First-principles data

[r²SCAN+U] tetragonal Mn1 Nb1 O6 Sr2 (space group I4/m, #87): largest spin moment within a sphere = 3.27 μB